Computed values

According to MS0, CrN4V2W (P-6m2, hexagonal) (P-6m2 configuration, 9% heteroatomic pairs) (remark: doubtful: it includes the strain energy of another functional's geometry) has an energy relative to the P-6m2 order with 18% unlike pairs of 7.971 meV/atom.